1. SrCa₈As₆ in R3̄, #148, arsenic monovacancy (VAs): r²SCAN+rVV10 with HSE06 band edges (remark: further charges may be stable) emission width at 300 K (electron capture at charge +2) 0.30 eV
2. wolframite-type zinc tungstate, substitutional samarium impurity at the zinc site (SmZn): r²SCAN with HSE06 band edges (remark: further charges may be stable) emission width at 300 K (hole capture at charge 0) 0.58 eV
3. Sr₄Ta₂O₉ in P6₃/m, #176, oxygen monovacancy (VO), Wyck. 12i, x/a = 0.08, y/b = 0.35, z/c = 0.6: r²SCAN with HSE06 band edges emission width at 300 K (hole capture at charge +1) 0.71 eV
4. MgHgSe₂ in P3m1, #156, mercury self-interstitial (Hgᵢ): r²SCAN+rVV10 with HSE06 band edges (remark: further charges may be stable) emission width at 300 K (hole capture at charge 0) 0.33 eV
5. LaY₃O₆ in C2, #5, substitutional magnesium impurity at the lanthanum site (MgLa), 2a position with (x, y, z) = (0, 0, 0): r²SCAN with HSE06 band edges emission width at 300 K (electron capture at charge 0) 0.62 eV
6. Ca₃Zn₃Te₂O₁₂ garnet, antisite calcium on the zinc sublattice (CaZn): r²SCAN with HSE06 band edges emission width at 300 K (electron capture at charge +1) 0.67 eV
7. Y3ScO6 in Ia-3, Mg on Sc's site: r²SCAN with HSE06 band edges emission width at 300 K (electron capture at charge 0) 0.69 eV
8. orthorhombic barium orthosilicate, silicon monovacancy (VSi): r²SCAN with HSE06 band edges (remark: further charges may be stable) emission width at 300 K (electron capture at charge -3) 0.60 eV
9. Sr₂MgTeO₆ in C2/m, #12, oxygen monovacancy (VO), 8j site at (0.02, 0.26, 0.28): r²SCAN with HSE06 band edges (remark: further charges may be stable) emission width at 300 K (electron capture at charge +1) 0.74 eV
10. TiSnO₃ in P2₁/m, #11, titanium self-interstitial (Tiᵢ): r²SCAN+rVV10 with HSE06 band edges (remark: further charges may be stable) emission width at 300 K (hole capture at charge +2) 0.53 eV
11. CaSc2O4 in Cmcm, Li on Ca's site: r²SCAN with HSE06 band edges emission width at 300 K (electron capture at charge 0) 0.69 eV
12. Ga₇AlSb₈ in F4̄3m, #216, antimony self-interstitial (Sbᵢ): r²SCAN+rVV10 with HSE06 band edges emission width at 300 K (hole capture at charge -1) 0.18 eV
13. silicon (Si), gold substitutional (AuSi): r²SCAN with HSE06 band edges emission width at 300 K (electron capture at charge +1) 0.21 eV
14. beta-Ga2Se3 in Cc, interstitial Se: r²SCAN with HSE06 band edges (remark: further charges may be stable) emission width at 300 K (electron capture at charge +1) 0.42 eV
15. Sr2SmSbO6 in P21/c, Sr on Sm's site: r²SCAN with HSE06 band edges emission width at 300 K (electron capture at charge 0) 0.69 eV
16. SrLaMgTaO6 in Pc, Al on Mg's site: r²SCAN with HSE06 band edges (remark: further charges may be stable) emission width at 300 K (hole capture at charge 0) 0.67 eV